{"formula": "SrPa2S6", "sg": "P-31m", "xc": "r2SCAN+rVV10", "energy above hull [meV/atom]": 17, "cohesive energy [eV/atom]": 5.71, "density [g/cm³]": 4.82, "formation energy with spin-orbit coupling [eV/atom]": -1.934}
{"formula": "trigonal CaGaIO₆", "sg": "P3̄1c, #163", "xc": "r²SCAN", "energy above hull [meV/atom]": 0.0, "cohesive energy [eV/atom]": 4.19, "density [g/cm³]": 4.87, "formation energy with spin-orbit coupling [eV/atom]": -1.597}
{"formula": "rhombohedral BaNbF₆", "sg": "R3̄m, #166", "xc": "r²SCAN", "energy above hull [meV/atom]": 45, "cohesive energy [eV/atom]": 5.37, "density [g/cm³]": 4.70}
{"formula": "LiLa2AgO2Se2", "sg": "P-4m2", "xc": "r²SCAN", "energy above hull [meV/atom]": 2, "cohesive energy [eV/atom]": 5.33, "density [g/cm³]": 6.17}
{"formula": "monoclinic BaSeF", "sg": "C2/m, #12", "xc": "r2SCAN+rVV10", "energy above hull [meV/atom]": 0.0, "cohesive energy [eV/atom]": 4.89, "density [g/cm³]": 5.40}
{"formula": "rhombohedral mercuric silicofluoride", "sg": "R3̄, #148", "xc": "r²SCAN", "energy above hull [meV/atom]": 0.0, "cohesive energy [eV/atom]": 4.04, "density [g/cm³]": 5.71, "formation energy with spin-orbit coupling [eV/atom]": -2.730}
{"formula": "Sr2SnMoO6", "sg": "P21/c", "xc": "r²SCAN", "energy above hull [meV/atom]": 83, "cohesive energy [eV/atom]": 5.46, "density [g/cm³]": 6.17, "formation energy with spin-orbit coupling [eV/atom]": -2.502}
{"formula": "orthorhombic Ca₂LaTaN₄", "sg": "Pmn2₁, #31", "xc": "r²SCAN", "energy above hull [meV/atom]": 0.0, "cohesive energy [eV/atom]": 5.90, "density [g/cm³]": 5.38, "formation energy with spin-orbit coupling [eV/atom]": -1.493}
{"formula": "trigonal Rb₃BiSb₂O₆", "sg": "P3̄m1, #164", "xc": "r²SCAN", "energy above hull [meV/atom]": 0.0, "cohesive energy [eV/atom]": 3.81, "density [g/cm³]": 5.34, "formation energy with spin-orbit coupling [eV/atom]": -1.537}
{"formula": "hexagonal ordered LiSrAs₀.₅P₀.₅", "sg": "P6̄m2, #187", "xc": "r²SCAN", "energy above hull [meV/atom]": 3, "cohesive energy [eV/atom]": 3.35, "density [g/cm³]": 3.55}
{"formula": "trigonal TlScGeBr₆", "sg": "P312, #149", "xc": "r2SCAN+rVV10", "energy above hull [meV/atom]": 35, "cohesive energy [eV/atom]": 3.42, "density [g/cm³]": 4.47, "formation energy with spin-orbit coupling [eV/atom]": -1.228}
{"formula": "Tl3Mg2SnCl9", "sg": "P-3m1", "xc": "r2SCAN+rVV10", "energy above hull [meV/atom]": 54, "cohesive energy [eV/atom]": 3.32, "density [g/cm³]": 4.52, "formation energy with spin-orbit coupling [eV/atom]": -1.550}
{"formula": "orthorhombic GdCo₂CmO₆", "sg": "Pmc2₁, #26", "xc": "r2SCAN+U", "remark": "One compound that might be among its lowest competing phases, Co3Cm4O10 (structure by analogy, space group P2_1/c, with 68 atoms in its primitive cell), went uncalculated, so the energy above the hull may be too low", "energy above hull [meV/atom]": 21}
{"formula": "monoclinic Na₃Cd₂FeO₆", "sg": "C2/m, #12", "xc": "r2SCAN+U", "energy above hull [meV/atom]": 24, "density [g/cm³]": 5.16}
{"formula": "Bi2CuVO7", "sg": "P-1", "xc": "r2SCAN+U", "energy above hull [meV/atom]": 73, "density [g/cm³]": 7.13, "formation energy with spin-orbit coupling [eV/atom]": -1.424, "states at Fermi level with spin-orbit coupling [per eV per atom]": 0.08}
{"formula": "RbKRhF6", "sg": "P3m1", "xc": "r²SCAN", "energy above hull [meV/atom]": 4, "cohesive energy [eV/atom]": 3.82, "density [g/cm³]": 4.11}